When orthorhombic Sr5Ru3 [Pmmm] is calculated with DFT-r2SCAN, the total magnetic moment per atom is 0.00 μB/atom.

We ran DFT (LDA) on orthorhombic Hf2VTiO8 [C222] and found that its total magnetic moment per atom is 0.08 μB/atom.

We ran r2SCAN+rVV10 on KLiPuBr6 [P-31c] and found that its total magnetic moment per atom is 0.44 μB/atom.

We ran r2SCAN+rVV10 on monoclinic Sn2GeO4 [Pc] and found that its total magnetic moment per atom is 0.00 μB/atom.

We ran r2SCAN+U on monoclinic MgNiGe2O6 [P2_1/c] and found that its total magnetic moment per atom is 0.00 μB/atom.

We ran DFT-r2SCAN on monoclinic Sc2Cr2Ge2C [C2/m] and found that its total magnetic moment per atom is 0.00 μB/atom.

When tetragonal manganese gallium selenide [I-4] (+1% uniaxial strain along [001], other dimensions held) is calculated with DFT (LDA), the total magnetic moment per atom is 0.71 μB/atom.

We ran r2SCAN+U+rVV10 on monoclinic Rb3Fe2Cl8 [C2/m] and found that its total magnetic moment per atom is 0.00 μB/atom.

When cubic Fe7Pd [Im-3m] is calculated with v2-sregTM, the total magnetic moment per atom is 2.38 μB/atom.

We ran DFT-r2SCAN on orthorhombic Ag2Pd3O9 [Immm] (remark: the magnetic order is undecided) and found that its total magnetic moment per atom is 0.02 μB/atom.

When orthorhombic Zn2GaSbN4 [Pmn2_1] is calculated with r2SCAN+rVV10, the total magnetic moment per atom is 0.00 μB/atom.

We ran DFT-r2SCAN on orthorhombic AmTaN3 [Pnma] and found that its total magnetic moment per atom is 1.00 μB/atom.